| formula | space group | system | theory | remark | result | lab value |
|---|---|---|---|---|---|---|
| Sn on amorphous HfSiO4 | - | - | r²SCAN with HSE06 band edges | a learned potential made the glass; doubtful | p-type Schottky barrier 4.17 eV | - |
| Ag<sub>2</sub>CdSiTeSe<sub>3</sub> | Cm, #8 | - | r²SCANh, of the electrons alone, at long wavelengths | - | birefringence δ 0.074; refr. index 2.649 | - |
| seligmannite PbCuAsS<sub>3</sub> | - | on the r2SCAN structure | TASK | - | computed band gap 1.6 eV | band gap 1.33 eV (295 K) |
| Hg3STe2 | C2 | C2 order with 48% unlike pairs | MACE-MPA-0 (machine-learned potential) | - | Hill-averaged shear modulus G<sub>H</sub> 8.63 GPa; E<sub>Hill</sub> 21.58 GPa; maximum zone-centre phonon frequency ω<sub>max</sub> of the modelled cell 307.9 cm^-1; Poisson's ratio (Voigt–Reuss–Hill average) 0.250; longitudinal wave speed c<sub>L</sub> in a polycrystal 1.840 km s⁻¹; S-wave velocity of the polycrystalline material 1.062 km s⁻¹ | - |
| C<sub>18</sub>H<sub>16</sub>O<sub>5</sub>S | P-1, #2 | - | r²SCAN+rVV10 | - | formation enthalpy -0.2 eV per atom | - |
| Zr<sub>2</sub>Rh<sub>2</sub>BiSb | Pm, #6 | - | DFT-r2SCAN | - | distance to the convex hull 1 meV/atom; E<sub>coh</sub> per atom 5.50 eV per atom; ρ 9.32 g/cm³; DFT+SOC formation energy -0.961 eV per atom | - |
| C<sub>12</sub>H<sub>10</sub>Na<sub>2</sub>O<sub>6</sub>P<sub>2</sub> | C2/c, #15 | - | r²SCAN+rVV10 | - | distance to the convex hull 125 meV/atom; E<sub>coh</sub> per atom 5.19 eV per atom; ρ 1.85 g/cm³ | - |
| MgSb2O4 | P42/mbc | Sb on Mg's site | DFT-HSE06 | - | (3+/+) CTL above the VBM 1.83 eV; (3+/+) CTL below the CBM 1.59 eV; (+/-) CTL above the VBM 2.93 eV; (+/-) CTL below the CBM 0.50 eV | - |
| Ba<sub>8</sub>CaB<sub>6</sub>N<sub>12</sub> | Pm-3m, #221 | - | DFT-HSE06 | - | high-frequency relative permittivity 3.96; refr. index 1.99; birefringence δ 0.000; R (below E<sub>g</sub>) 0.110; optical polarizability 58.8 Å³ per formula unit | - |
| MnGa<sub>2</sub>Br<sub>4</sub>Cl<sub>4</sub> | C2/m, #12 | - | r²SCAN+U+rVV10 | - | electron effective mass m* along a direction tilted 10° from the reciprocal axis a* 0.43 m0; electron effective mass at 10° from the c axis 0.71 m0; m<sub>e</sub>*[010] 0.80 m0 | - |
| Pd<sub>8</sub>CuGa<sub>2</sub> | Immm, #71 | - | DFT-r2SCAN | - | imaginary part of the dielectric constant due to interband transitions at 3 eV 11; imaginary part of the dielectric constant due to interband transitions at 5 eV 5.2 | - |
| type-I clathrate Sn | Pm-3n | - | DFT-r2SCAN | - | shear modulus G 21.1 GPa; elastic modulus (E) 53.3 GPa; negative ratio of transverse to axial strain 0.26; ρ 4.95 g/cm³; incompressibility K 37.3 GPa; universal anisotropic index 0.00 | Sn (I41/amd): shear modulus 19 GPa (single crystal), Young's modulus 44.3 GPa (298 K, commercially pure); Sn (beta (white tin), I41/amd): Poisson's ratio 0.33; Sn (white (β), I41/amd): density 7.28 g/cm³ (298 K); Sn (β (body-centered tetragonal), I41/amd): bulk modulus 57 GPa |